Simulation summary

Compound; Space group; Method; Vibrational entropy S_vib at T = 50 K [J/(mol K)]; Vibrational entropy S_vib at T = 100 K [J/(mol K)]; Vibrational entropy S_vib at T = 200 K [J/(mol K)]; Vibrational entropy S_vib at T = 298 K [J/(mol K)]; Vibrational entropy S_vib at T = 600 K [J/(mol K)]; Vibrational entropy S_vib at T = 1000 K [J/(mol K)]
SrGd2O4; Fd-3m; r2SCAN; 15.4; 49.7; 119.0; 174.3; 286.3; 373.1
MgMnB2O5; P-1; r2SCAN+U; 5.4; 27.0; 81.0; 130.5; 247.5; 349.2